Computed values

AgScP2S6 in P-31c, N on S's site / DD-RSH-CAM (remark: further charges may be stable) / charge-state transition level (−1/0) referenced to the VBM 0.75 eV / charge-state transition level (−1/0) under the CBM 2.82 eV
SnTe in Pnma / HSE06 with spin–orbit coupling / ni at 300 K 7.8e+15 per cm³ / ni at 600 K 7.8e+17 per cm³ / ni at 900 K 4.8e+18 per cm³
amorphous AlN, interstitial Ti, mean over sites / DFT-HSE06 (remark: this method missed its lab check in oxides; a learned potential made the glass) / ε_vert(+3→+2) − E_VBM 2.25 eV / vertical trap depth below the conduction band edge for q = +3 → +2 1.27 eV / ε_vert(+2→+3) − E_VBM 0.42 eV / vertical trap depth below the conduction band edge for q = +2 → +3 3.10 eV / ε_vert(+1→+2) − E_VBM 1.25 eV / vertical trap depth below the conduction band edge for q = +1 → +2 2.27 eV
AlLiSi2As4 in I-4 / at 0 K, r2SCAN / max. clamped EO coefficient rij 2.81 pm/V / clamped (n³r)_max 80.9 pm/V / max. n³r^S/ε (ε parallel to the field) 7.29 pm/V
non-crystalline S67Si33 / DFT-r2SCAN (remark: a learned potential made the glass) / static dielectric constant 4.635
Zr3Sr4O10 in I4/mmm / DFT-HSE06 / theoretical minimum direct energy gap 5.09 eV
Ga2S2Se in Cc, (001) biaxial strain, ε = -3% / Hartree-Fock / E_strained − E_unstrained 9.830 meV per atom / average in-plane normal stress (+ tensile, − compressive) -2.205 GPa
CdBeO2 in I-42d / DFT-r2SCAN / elastic stiffness constant C11 262 GPa / elastic stiffness constant C12 125 GPa / elastic stiffness constant C13 134 GPa / elastic stiffness constant C33 148 GPa / elastic stiffness constant C44 94.4 GPa / elastic stiffness constant C66 67.4 GPa
CaNi5As3 in Cmcm / DFT-r2SCAN / 3d-projected local density of states at the Fermi level per eV per calcium atom 0.24 / 3d-projected local density of states at the Fermi level per eV per nickel atom 0.56 / 4s-projected local density of states at the Fermi level per eV per arsenic atom 0.027 / 4p-projected local density of states at the Fermi level per eV per arsenic atom 0.33
Ba2Sr2BiSbTe in I212121, light: sun, lifetime: 1, gap: HSE06, bands: semilocal / a photovoltaic cell's simulation (drift-diffusion, with HSE06's gap and AMSET on r2SCAN's bands) / solar-to-electric conversion efficiency 13.8 % / PV cell open circuit voltage under solar irradiation 0.62 V / Isc per watt of incident sunlight 303 mA/W / fill factor (FF) under sunlight 74 %
Ga2Zn2YLa in P-3m1 / DFT-r2SCAN / shortest Zn–Ga distance 2.55 Å / shortest Y–Zn distance 3.05 Å / shortest La–Ga distance 3.30 Å
Cd2Li2O3 in R-3m / DFT-HSE06 / theoretical minimum direct energy gap 2.46 eV
WErC2 in Pnma / DFT-r2SCAN / average interband ε₂ between 800 and 2500 nm 25
CmIrO4 in P21/c / DFT-r2SCAN / theoretical fundamental gap including spin–orbit effects 0.00 eV
SnPb7Te8 in Fm-3m / r2SCAN+rVV10 / Pb RMS displacement per axis at 0 K 0.042 Å / Sn RMS displacement per axis at 0 K 0.050 Å / Te RMS displacement per axis at 0 K 0.042 Å
ordered PbS0.5Se0.5, nanosheet, in-plane strain: -0.8%, biaxial / DFT-PBEsol (remark: doubtful) / valence band maximum below the vacuum level 4.21 eV